Q: What does r²SCAN give for Pt$_2$AuIn in Cmmm, No. 65?
A: The E$_f$ is -0.30 eV atom⁻¹.

Task: estimate the r2SCAN+rVV10 result for C$_{10}$H$_{10}$N$_{12}$O$_2$Zn in P2$_1$/c, No. 14.
Answer: conduction-band effective mass at 8° from the normal to the (001) plane 2.3 m_0, effective electron mass at 8° to the a direction 6.5 m_0 and m$_e$* along b 10 m_0

Q: What does HSE give for the vacancy–nitrogen complex (V$_{\mathrm{W}}$–N$_{\mathrm{Se}}$) in 2H-tungsten diselenide (remark: N_Se–v_W(0) is lower with its parts further apart; another spin is within 0.1 eV)?
A: The μ$_{spin}$(q = 0) is 3 Bohr magnetons.

Q: What does r2SCAN with HSE06 band edges give for C on O's site in CaB4O7 in Pmn21 (site 4b at 0.23 0.86 0.66) (remark: further charges may be stable)?
A: The ZPL (h⁺ capture at q = -2) is 5.16 eV, the Franck-Condon shift d$_{FC}$ for capture of a hole by a center of charge -2 is 1.29 eV, the mean phonon energy of the q → q + 1 hole-capture transition with q = -2 is 111 meV, the lower limit of the Huang-Rhys parameter for hole capture at q = -2 is 11.7, the classical barrier for nonradiative hole capture in charge state -2 is 2.89 eV and the emission maximum assuming radiative hole capture by a center of charge -2 is 3.87 eV.

Q: What does r²SCAN give for PbZrO$_3$ (PZO) in P2$_1$/c, No. 14?
A: The average self-force constant of Pb is 123 N/m, the average self-force constant of Zr is 314 N/m and the average self-force constant of O is 157 N/m.

Task: estimate the r²SCAN result for Zr2TaPd9 in P4/mmm.
Answer: Zr 4d PDOS per atom integrated over occupied states 2.8, normalized first moment of the occupied Zr 4d projected density of states about E$_F$ -4.11 eV, Ta 5d PDOS per atom integrated over occupied states 3.7, normalized first moment of the occupied Ta 5d projected density of states about E$_F$ -3.83 eV, Pd 4d PDOS per atom integrated over occupied states 9.2 and normalized first moment of the occupied Pd 4d projected density of states about E$_F$ -4.30 eV

Task: estimate the HSE result for a (10$\bar{1}$0)-oriented Y$_4$PdZn$_2$Al surface in R$\bar{3}$m, No. 166 (5.7 Å film) (remark: doubtful: it includes the strain energy of another functional's geometry).
Answer: surface energy γ 1.24 J/m²

Q: What does r2SCAN with HSE06 band edges give for GaN(0001) with an Ir overlayer (remark: this method failed its lab check)?
A: The electron Schottky barrier is 2.00 eV and the hole Schottky barrier is 1.15 eV.
As measured, Ir on GaN has a Schottky barrier for electrons of 1.12 eV.